First-principles data

Y2As (Cmcm) | r2SCAN+rVV10 | energy above the ground-state hull 124 meV atom⁻¹ | cohesion energy 5.01 eV/atom | density of states at the Fermi energy 0.64 per eV per atom | unrenormalized Sommerfeld coefficient γ_0 4.56 mJ/(mol K²) | calculated density 5.49 g cm⁻³
tetragonal Ta3Ru4Al (#123) | DFT (r2SCAN) | energy above the ground-state hull 81 meV atom⁻¹ | cohesion energy 7.13 eV/atom | density of states at the Fermi energy 0.37 per eV per atom | unrenormalized Sommerfeld coefficient γ_0 6.96 mJ/(mol K²) | calculated density 13.31 g cm⁻³ | DFT+SOC formation energy -0.557 eV/atom
monoclinic Sr2AuSb2 (#12) | r2SCAN+rVV10 | energy above the ground-state hull 79 meV atom⁻¹ | cohesion energy 3.65 eV/atom | density of states at the Fermi energy 0.07 per eV per atom | unrenormalized Sommerfeld coefficient γ_0 0.80 mJ/(mol K²) | calculated density 6.66 g cm⁻³ | DFT+SOC formation energy -0.990 eV/atom
tetragonal Li4Au5 (#139) | DFT (r2SCAN) | energy above the ground-state hull 17 meV atom⁻¹ | cohesion energy 3.09 eV/atom | density of states at the Fermi energy 0.18 per eV per atom | unrenormalized Sommerfeld coefficient γ_0 3.87 mJ/(mol K²) | calculated density 11.89 g cm⁻³ | DFT+SOC formation energy -0.488 eV/atom
orthorhombic BaRh2Bi2 (#70) | r2SCAN+rVV10 | energy above the ground-state hull 76 meV atom⁻¹ | cohesion energy 4.26 eV/atom | density of states at the Fermi energy 0.68 per eV per atom | unrenormalized Sommerfeld coefficient γ_0 8.05 mJ/(mol K²) | calculated density 9.64 g cm⁻³ | DFT+SOC formation energy -0.429 eV/atom
tetragonal Ba2RhPt3In4 (#115) | DFT (r2SCAN) | energy above the ground-state hull 29 meV atom⁻¹ | cohesion energy 4.35 eV/atom | density of states at the Fermi energy 0.53 per eV per atom | unrenormalized Sommerfeld coefficient γ_0 12.6 mJ/(mol K²) | calculated density 9.76 g cm⁻³ | DFT+SOC formation energy -0.707 eV/atom
cubic Na2Pd6P (#225) | DFT (r2SCAN) | energy above the ground-state hull 0.0 meV atom⁻¹ | cohesion energy 3.75 eV/atom | density of states at the Fermi energy 0.25 per eV per atom | unrenormalized Sommerfeld coefficient γ_0 5.40 mJ/(mol K²) | calculated density 8.06 g cm⁻³
tetragonal SmCuP2 (#139) | DFT (r2SCAN) | energy above the ground-state hull 37 meV atom⁻¹ | density of states at the Fermi energy 0.19 per eV per atom | unrenormalized Sommerfeld coefficient γ_0 1.84 mJ/(mol K²) | calculated density 6.51 g cm⁻³
orthorhombic Y4GaSnO (#63) | DFT (r2SCAN) | energy above the ground-state hull 94 meV atom⁻¹ | cohesion energy 5.03 eV/atom | density of states at the Fermi energy 0.63 per eV per atom | unrenormalized Sommerfeld coefficient γ_0 10.43 mJ/(mol K²) | calculated density 5.50 g cm⁻³ | DFT+SOC formation energy -1.395 eV/atom
monoclinic CrMn3As4 (#10) | DFT (r2SCAN) | energy above the ground-state hull 6 meV atom⁻¹ | cohesion energy 3.52 eV/atom | density of states at the Fermi energy 0.42 per eV per atom | unrenormalized Sommerfeld coefficient γ_0 7.92 mJ/(mol K²) | calculated density 6.16 g cm⁻³
monoclinic CaAgGe2 (#11) | DFT (r2SCAN) | energy above the ground-state hull 40 meV atom⁻¹ | cohesion energy 3.56 eV/atom | density of states at the Fermi energy 0.24 per eV per atom | unrenormalized Sommerfeld coefficient γ_0 2.24 mJ/(mol K²) | calculated density 5.73 g cm⁻³
monoclinic La3Ir2Ga3 (#12) | DFT (r2SCAN) | energy above the ground-state hull 73 meV atom⁻¹ | cohesion energy 5.09 eV/atom | density of states at the Fermi energy 0.41 per eV per atom | unrenormalized Sommerfeld coefficient γ_0 7.76 mJ/(mol K²) | calculated density 8.74 g cm⁻³ | DFT+SOC formation energy -0.757 eV/atom
tetragonal Ba2ZnSn7 (#115) | DFT (r2SCAN) | energy above the ground-state hull 112 meV atom⁻¹ | cohesion energy 3.16 eV/atom | density of states at the Fermi energy 0.39 per eV per atom | unrenormalized Sommerfeld coefficient γ_0 9.2 mJ/(mol K²) | calculated density 6.21 g cm⁻³ | DFT+SOC formation energy -0.319 eV/atom
Hf3Zr3CrBi2 (P-62m) | DFT (r2SCAN) | energy above the ground-state hull 83 meV atom⁻¹ | cohesion energy 5.08 eV/atom | density of states at the Fermi energy 0.57 per eV per atom | unrenormalized Sommerfeld coefficient γ_0 12.15 mJ/(mol K²) | calculated density 10.56 g cm⁻³ | DFT+SOC formation energy -0.150 eV/atom
orthorhombic Co5Ge (#65) | DFT (r2SCAN) | energy above the ground-state hull 69 meV atom⁻¹ | cohesion energy 4.55 eV/atom | density of states at the Fermi energy 0.60 per eV per atom | unrenormalized Sommerfeld coefficient γ_0 8.46 mJ/(mol K²) | calculated density 8.97 g cm⁻³
monoclinic FePt3Zn (#15) | DFT (r2SCAN) | energy above the ground-state hull 52 meV atom⁻¹ | cohesion energy 5.02 eV/atom | density of states at the Fermi energy 0.46 per eV per atom | unrenormalized Sommerfeld coefficient γ_0 5.40 mJ/(mol K²) | calculated density 16.26 g cm⁻³ | DFT+SOC formation energy -0.362 eV/atom
tetragonal LaCoB (#129) | r2SCAN+rVV10 | energy above the ground-state hull 0.0 meV atom⁻¹ | cohesion energy 5.54 eV/atom | density of states at the Fermi energy 0.51 per eV per atom | unrenormalized Sommerfeld coefficient γ_0 3.57 mJ/(mol K²) | calculated density 6.51 g cm⁻³
orthorhombic Pt2Ge3 (#62) | DFT (r2SCAN) | energy above the ground-state hull 0.0 meV atom⁻¹ | cohesion energy 5.01 eV/atom | density of states at the Fermi energy 0.21 per eV per atom | unrenormalized Sommerfeld coefficient γ_0 2.50 mJ/(mol K²) | calculated density 11.47 g cm⁻³ | DFT+SOC formation energy -0.388 eV/atom
hexagonal Y3HfBi5 (#193) | r2SCAN+rVV10 | energy above the ground-state hull 59 meV atom⁻¹ | cohesion energy 4.38 eV/atom | density of states at the Fermi energy 0.38 per eV per atom | unrenormalized Sommerfeld coefficient γ_0 8.01 mJ/(mol K²) | calculated density 9.95 g cm⁻³ | DFT+SOC formation energy -0.767 eV/atom
EuRuTeO6 (P-31c) | DFT (r2SCAN) | energy above the ground-state hull 15 meV atom⁻¹ | cohesion energy 4.84 eV/atom | density of states at the Fermi energy 0.52 per eV per atom | unrenormalized Sommerfeld coefficient γ_0 11.07 mJ/(mol K²) | calculated density 6.52 g cm⁻³ | DFT+SOC formation energy -1.748 eV/atom
rhombohedral Pu2BrF4 (#166) | DFT (r2SCAN) | energy above the ground-state hull 0.0 meV atom⁻¹ | cohesion energy 5.25 eV/atom | density of states at the Fermi energy 1.09 per eV per atom | unrenormalized Sommerfeld coefficient γ_0 17.92 mJ/(mol K²) | calculated density 8.83 g cm⁻³ | DFT+SOC formation energy -3.561 eV/atom
hexagonal ZrPtSn (#186) | DFT (r2SCAN) | energy above the ground-state hull 186 meV atom⁻¹ | cohesion energy 5.84 eV/atom | density of states at the Fermi energy 0.14 per eV per atom | unrenormalized Sommerfeld coefficient γ_0 0.99 mJ/(mol K²) | calculated density 10.9 g cm⁻³ | DFT+SOC formation energy -0.956 eV/atom
hexagonal ZrTi5Ga3 (#193) | DFT (r2SCAN) | energy above the ground-state hull 36 meV atom⁻¹ | cohesion energy 4.63 eV/atom | density of states at the Fermi energy 0.77 per eV per atom | unrenormalized Sommerfeld coefficient γ_0 16.29 mJ/(mol K²) | calculated density 5.94 g cm⁻³
Ba5Pt2 (C2/c) | DFT (r2SCAN) | energy above the ground-state hull 63 meV atom⁻¹ | cohesion energy 3.66 eV/atom | density of states at the Fermi energy 0.71 per eV per atom | unrenormalized Sommerfeld coefficient γ_0 11.76 mJ/(mol K²) | calculated density 6.20 g cm⁻³ | DFT+SOC formation energy -0.544 eV/atom